DFT results

## Li2Y2US6 [C2/m]
r2SCAN results
volume of the unit cell: 501.4 Å³
number of atoms in the cell: 22

## MgSc<sub>2</sub>In [Fm-3m, no. 225]
SevenNet-l3i5 (machine-learned potential) results
volume of the unit cell: 361.2 Å³
number of formula units Z: 4
volume per atom: 22.58 Å³

## IrCu [Pm-3m, no. 221]
r2SCAN results
volume of the unit cell: 25.76 Å³
number of formula units Z: 1
volume per atom: 12.88 Å³

## TaNbZn6 [P4/mmm]
r2SCAN results
volume of the unit cell (8 atoms): 118.1 Å³